crystal  space group  theory  remark  result
BaRhInSn  R3m, rhombohedral  r2SCAN  -  volume of the conventional unit cell (hexagonal axes) 341.2 Å³; number of formula units Z 3; volume per atom 28.43 Å³
CsThHf4Zr4N10  P-3m1  r2SCAN  -  volume of the unit cell 267.2 Å³; number of formula units Z 1
SnHgS2  P-3m1, trigonal  PET-MAD-S 1.6 (machine-learned potential)  -  cell volume V 107.9 Å³; number of atoms in the cell 4
GeC2N2Se2  P-1, triclinic  rev-vdW-DF2  -  unit cell volume 288.1 Å³; number of atoms in the cell 14; volume per atom 20.58 Å³
FrRb11(OCN)11(SCN)  P1, triclinic  r2SCANh  -  volume of the unit cell (Z = 1) 914.9 Å³; volume per atom 19.06 Å³
full-Heusler Co2FeSi  -  RPBE  -  cell volume V 182.6 Å³; number of formula units Z 4
LaIr2B2  I4/mmm  PBEsol  -  volume of the conventional unit cell 151.7 Å³; number of formula units Z 2
Hg2SSe  P3m1, trigonal  PBE  -  unit cell volume 115.6 Å³; number of formula units Z 1
RuCo2Ni2Si10  R3m  PBEsol  -  volume of the conventional unit cell (hexagonal axes, 45 atoms) 589.1 Å³
TaCu3Al2  P4/mmm, tetragonal  revTPSS  -  unit cell volume 79.75 Å³; number of atoms in the cell 6
Mg2ZrTi3O10  Cm, monoclinic  HSE06  -  unit-cell volume 377.7 Å³; number of formula units Z 2
MgCuZn3  P3m1, trigonal  r2SCAN  -  cell volume (Z = 16) 1171 Å³
MgHgZn2Se2S2  Cm, monoclinic  SevenNet-l3i5 (machine-learned potential)  -  volume of the unit cell 388.8 Å³; number of formula units Z 2
TaGeSi  Fdd2, orthorhombic  r2SCAN  -  unit cell volume (Z = 8) 369.6 Å³
LuYTl6  P4/mmm  PET-OMAD-S (machine-learned potential)  -  cell volume (8 atoms) 203.4 Å³; volume per atom 25.42 Å³
Ti2Ta3C4O  R-3m, rhombohedral  r2SCAN  -  unit cell volume (hexagonal axes) 321.6 Å³; number of formula units Z 3; volume per atom 10.72 Å³
GaAl3N3P  Amm2, orthorhombic  r2SCAN  -  unit cell volume 204.1 Å³; number of atoms in the cell 16
Hg2Zn2S2TeSe  Cm, monoclinic  N12  -  volume of the unit cell 404.0 Å³; number of formula units Z 2
SrCaGe  Pnma, orthorhombic  PBE  -  cell volume V (12 atoms) 373.6 Å³
K2PbBr6  P4/mnc, tetragonal  PBE  -  cell volume 653.4 Å³; number of atoms in the cell 18
ZrNbAlC  P63mc, hexagonal  PBEsol  -  unit-cell volume 124.1 Å³; number of formula units Z 2; volume per atom 15.51 Å³
SiC  P42/mnm  B1WC  -  cell volume V (Z = 4) 85.22 Å³; volume per atom 10.65 Å³
Ti2Co3NiSi2Ge2  C2, monoclinic  HSE06  -  volume of the unit cell (Z = 2) 259.3 Å³
CsLi3F4  Pm-3m  PBEsol  -  cell volume 132.6 Å³; number of formula units Z 1; volume per atom 16.57 Å³
Ga7P3As4  R3m  r2SCAN  -  unit cell volume (hexagonal axes) 909.3 Å³; number of formula units Z 3
InAl3N2As2  P3m1  SOGGA  -  cell volume V (8 atoms) 138.8 Å³
VCr3Se3S3  P1  MACE-MPA-0 (machine-learned potential)  not the ground state  volume of the conventional unit cell (Z = 1) 190.4 Å³
MgZn2O3  Imm2  LDA  -  volume of the conventional unit cell (12 atoms) 137.8 Å³
Pa2UAl  P42/mmc, tetragonal  r2SCAN  -  volume of the conventional unit cell (8 atoms) 180.6 Å³
TiV3O8  Immm  SevenNet-0 (machine-learned potential)  -  volume of the unit cell (24 atoms) 251.0 Å³
thorium germanate  I41/amd, tetragonal  r2SCAN  -  unit cell volume 346.6 Å³; number of formula units Z 4
Mg2AlTaO6  Fm-3m, cubic  AM05  -  unit cell volume 437.5 Å³; number of atoms in the cell 40